First-principles data

[r²SCAN + spin-orbit coupling] Ag1 Ho1 Te2 (space group P-421m) (remark: The undoped crystal's own electrons and holes change the coefficient by 10 μV/K or more up to 10¹⁸ per cm³ at 900 K, and the second set's often at heavier doping and lower temperature too. Those values hang on the gap, and on giving electrons and holes the same relaxation time. r2SCAN usually makes a gap too narrow. In the DFT code and without spin-orbit coupling, HSE06 gives these bands a gap of 1.42 eV): intrinsic a-axis conductivity normalised by the relaxation time τ at 600 K = 0.00022 ×10¹⁸ per Ω m s, intrinsic a-axis conductivity normalised by the relaxation time τ at 900 K = 0.012 ×10¹⁸ per Ω m s, undoped electrical conductivity over relaxation time along the c axis at 600 K = 0.00033 ×10¹⁸ per Ω m s, undoped electrical conductivity over relaxation time along the c axis at 900 K = 0.019 ×10¹⁸ per Ω m s
[DFT (r2SCAN)] Hf3CuAl3Si2 (space group P-62m) (remark: metallic, and in good metals electrons carry most of the heat): Pugh's ratio B/G = 1.71, longitudinal sound velocity = 5.49 km/s, transverse sound velocity = 3.15 km/s, vm = 3.50 km/s, Debye characteristic temperature = 412 K, minimum phonon thermal conductivity = 1.0 W/m-K
[r²SCAN+U] Cu4 Na1 O12 Te2 Tl3 (space group C2/m): magnitude of the Cu quadrupole coupling constant = 76.9 MHz, highest NQR transition frequency for Cu = 38.7 MHz, principal EFG component Vzz at the Te site = -4.44 ×10²¹ V/m², Te-site field-gradient asymmetry parameter = 0.58
[DFT (r2SCAN)] N1 Nb3 Zn2 (space group P4132): unscreened Drude ħω_p = 1.70 eV, first (lowest) plasmon energy = 17.40 eV, absorptance averaged over the solar spectrum in the opaque limit = 43 %, luminous transmittance of a 10 nm thick film = 19 %, interband ε2 averaged over 800–2500 nm = 39